First-principles data

When MoPdAg₂ (P2₁/m) is calculated with r2SCAN, the density is 10.65 g/cm3, the formation energy ΔE_cp relative to the most competing phases is 32 meV atom⁻¹, the energy of cohesion is 3.90 eV per atom and the DOS(E_F) is 0.35 per eV per atom. We ran r2SCAN on VFe₂Rh (P4/mmm) and found that its ε′(633 nm) is 8.3 and its ε_2 at 633 nm is 46. We ran r2SCAN on Aurivillius-phase lead bismuth niobate (Cmc2₁) (elements: metals) and found that its lowest antisite pair formation energy is 0.20 eV. When Pr₃BiO₆ (R3̄) is calculated with r²SCAN shifted to the HSE06 gap, the static refractive index n(0) is 2.10, the electronic dielectric constant is 4.41, the refractive index n (λ = 589 nm) is 2.16, the optical birefringence (λ → ∞) is 0.015, the birefringence Δn at 589 nm is 0.020 and the Abbe value is 24. When Ta₂TeSe₂ (P2₁/m) is calculated with r²SCAN+rVV10, the plasma frequency along the a axis is 1.16 eV, the ω_p (E ∥ b) is 2.28 eV, the c-axis plasma frequency is 1.21 eV and the largest principal plasma frequency is 2.28 eV. We ran HSE06 on Cs₆VF₁₂ (R3̄) and found that its calculated band gap in one spin channel is 2.93 eV. We ran HSE06 on Ca₂Zr₃O₈ (C2/m) and found that its volume is 14.3 A^3/atom. We ran r2SCAN on SnSi3Ge4 (Pm) and found that its softest optical mode frequency at q = 0 (negative if unstable) is 73.92 cm⁻¹. When RbZnI₃ (Cmc2₁) is calculated with mTASK, the CBM effective mass is 0.73 m₀. We ran rSCAN on CdHgSTe (P3m1) (remark: doubtful: it includes the strain energy of another functional's geometry) and found that its formation enthalpy is -0.44 eV per atom. We ran r²SCAN+rVV10 on NaTlNbCl₆ (P3̄1c) and found that its distance to the convex hull is 54 meV atom⁻¹, its energy of cohesion is 3.63 eV per atom, its density is 3.39 g/cm3 and its DFT+SOC formation energy is -1.595 eV per atom. We ran r²SCAN with spin–orbit coupling on ZrGeSe3S (Cmc21) (remark: The undoped crystal's own electrons and holes change the coefficient by 10 μV/K or more up to 10¹⁸ per cm³ at 900 K, and the second set's often at heavier doping and lower temperature too. Those values hang on the gap, and on giving electrons and holes the same relaxation time. r2SCAN usually makes a gap too narrow. HSE06 gives these bands a gap of 1.24 eV) and found that its intrinsic Seebeck coefficient at 600 K is 53 μV K⁻¹ and its intrinsic Seebeck coefficient at 900 K is 36 μV K⁻¹. When 119Sn Mössbauer spectroscopy of MgInSn₆ (P4/mmm) is calculated with r2SCAN, the mean isomer shift δ with respect to CaSnO₃ or SnO₂ is 2.82 mm/s. We ran r²SCAN with spin–orbit coupling on holes in Pt3Si (C2/m) (remark: The undoped crystal's own electrons and holes change the coefficient by 10 μV/K or more up to 10²¹ per cm³ at 300 K, up to 10²¹ at 600 K and up to 10²¹ at 900 K, and the second set's often at heavier doping and lower temperature too. Those values hang on the overlap, and on giving electrons and holes the same relaxation time) and found that its thermoelectric power (TEP) at 600 K with doping of 1e+18 per cubic centimetre is 13 μV K⁻¹, its thermoelectric power (TEP) at 600 K with doping of 1e+19 per cubic centimetre is 13 μV K⁻¹, its thermoelectric power (TEP) at 600 K with doping of 1e+20 per cubic centimetre is 17 μV K⁻¹ and its thermoelectric power (TEP) at 600 K with doping of 1e+21 per cubic centimetre is 45 μV K⁻¹. When C₈H₁₆Cl₂CuHg₂N₈ (P1̄) is calculated with HSE06, the calculated smallest direct gap is 4.41 eV and the calculated band-gap energy (incl. SOC) is 3.90 eV. We ran r²SCAN+rVV10 on KDyS₂(101̄4) (R3̄m) with a Fe(110) (Im3̄m) overlayer and found that its shortest distance across the interface is 2.37 angstrom and its interface dipole is 2.16 eV. We ran mBEEF on C₆H₂F₄O₂ (P2₁/c) (remark: doubtful) and found that its m_h* (harmonic average over directions) is 3.412 m₀. When La₃Pd₆Ga₂ (Im3̄m) is calculated with r2SCAN, the density is 8.89 g/cm3, the formation energy ΔE_cp relative to the most competing phases is 47 meV atom⁻¹, the energy of cohesion is 4.67 eV per atom and the DOS(E_F) is 0.64 per eV per atom. When BaCa₂Zn₆ (P6/mmm) is calculated with r2SCAN, the ε′(633 nm) is -14 and the ε_2 at 633 nm is 7.7. As measured, AgAlS2 (chalcopyrite, I-42d) has a band gap of 3.13 eV. We ran vdW-DF2 on AgAlS2 (R-3m) and found that its calculated band-gap energy is 1.46 eV. We ran r2SCAN on Ca₂RhPdSn₄ (Amm2) and found that its Rh 4d PDOS per atom integrated over occupied states is 8.6, its rhodium 4d band centre (filled states only, Fermi level at zero) is -2.45 eV, its Pd 4d PDOS per atom integrated over occupied states is 9.4, its palladium 4d band centre (filled states only, Fermi level at zero) is -3.63 eV, its Sn 5s PDOS per atom integrated over occupied states is 1.5 and its tin 5s band centre (filled states only, Fermi level at zero) is -7.58 eV. We ran HSE06 on Pb₇Br₂F₁₂ (P6̄) and found that its calculated band-gap energy is 5.20 eV. We ran PBEsol+D3(BJ) on In₂Ga₂AlAs₂Sb₃ (Cm) (remark: doubtful: it includes the strain energy of another functional's geometry) and found that its ΔH_mix relative to Ga₄AlAs₂Sb₃ (Cm) and In₄AlAs₂Sb₃ (Cm) is 1.603 meV atom⁻¹. When F on O's site in La2MgPtO6 (P21/c) (site 4e at 0.34 0.21 0.04) is calculated with r²SCAN with HSE06 band edges, the number of unpaired spins in charge state +1 is 0.00, the number of unpaired spins in charge state 0 is 1 and the number of unpaired spins in charge state -1 is 0.00.